r2SCAN+rVV10 shifted to the HSE06 gap gives Rb2BaHg2Se4 (space group C2/m) a 589 nm refractive index for polarization 29° off the c-axis of 2.54, a refractive index for 589 nm light polarised at an angle of 50° to the a-axis of 2.85 and a n (E ∥ b, λ = 589 nm) of 2.94.
r2SCAN shifted to the HSE06 gap predicts that Rb2PuO2F4 (space group C2/m) has a 589 nm refractive index for polarization 37° off the c-axis of 1.53, a n (E ∥ b, λ = 589 nm) of 1.55 and a refractive index for 589 nm light polarised at an angle of 39° to the a-axis of 1.75.
r2SCAN shifted to the HSE06 gap gives CaCuPuS3 (space group Cmcm) a refractive index n_a at 589 nm of 3.28, a n (E ∥ b, λ = 589 nm) of 2.61 and a refractive index n_c at 589 nm of 2.81.
r2SCAN+U+rVV10 shifted to the HSE06 gap gives CsMnRuCl6 (space group P312) an ordinary index n_o at 589 nm (E ⊥ c) of 2.11 and a refractive index n_c at 589 nm of 1.80.
r2SCAN+rVV10 shifted to the HSE06 gap gives YBi3O4Cl4 (space group Pmm2) a refractive index n_a at 589 nm of 2.35, a n (E ∥ b, λ = 589 nm) of 2.36 and a refractive index n_c at 589 nm of 2.22.
r2SCAN shifted to the HSE06 gap predicts that Li6NClF2 (space group C2/m) has a refractive index at 589 nm normal to the ab plane of 1.68, a n (E ∥ b, λ = 589 nm) of 1.78 and a refractive index n_a at 589 nm of 1.79.
r2SCAN+rVV10 shifted to the HSE06 gap predicts that CrGeSe3 (space group P2_1/m) has a 589 nm refractive index for polarization 7° off the c-axis of 3.85, a n (E ∥ b, λ = 589 nm) of 5.25 and a refractive index at 589 nm nearly normal to the bc plane of 6.21.
r2SCAN+rVV10 shifted to the HSE06 gap gives Sr3SiCl2 (space group Immm) a refractive index n_a at 589 nm of 2.03, a n (E ∥ b, λ = 589 nm) of 2.94 and a refractive index n_c at 589 nm of 3.10.
r2SCAN+rVV10 shifted to the HSE06 gap gives C9H10N4O (space group P-1) a refractive index n at 37° from [010] (λ = 589 nm) of 1.53, a refractive index for 589 nm light polarised at an angle of 39° to the a-axis of 1.77 and a 589 nm refractive index for polarization 53° off the c-axis of 2.10.
r2SCAN+rVV10 shifted to the HSE06 gap gives CsNaTlBr3 (space group P2_1/m) a refractive index for 589 nm light polarised at an angle of 9° to the a-axis of 1.89, a refractive index (589 nm, nearly ⊥ ab plane) of 1.94 and a n (E ∥ b, λ = 589 nm) of 1.98.
r2SCAN shifted to the HSE06 gap+SOC predicts that Ba2BiAlSe5 (space group Cmc21) has a refractive index n_a at 589 nm of 3.41, a n (E ∥ b, λ = 589 nm) of 3.26 and a refractive index n_c at 589 nm of 3.15.
r2SCAN shifted to the HSE06 gap gives URuH6 (space group R-3m) an ordinary index n_o at 589 nm (E ⊥ c) of 3.05 and a refractive index n_c at 589 nm of 3.08.